Computed values

Ti₃Ta₃Al₂C₄ in P3m1
functional: GGA-PBE
volume of the conventional unit cell: 157.3 Å³
number of formula units Z: 1

Si₂GeSn in Cm
functional: r²SCAN
unit-cell volume (16 atoms): 400.3 Å³
volume per atom: 25.02 Å³

BaFe₂PbO₆ in P4/mmm
functional: MACE-MPA-0 (machine-learned potential)
cell volume V: 127.5 Å³
number of atoms in the cell: 10

Ti2PtPdSi4 in Pm
functional: MACE-MPA-0 (machine-learned potential)
cell volume: 116.5 Å³
number of formula units Z: 1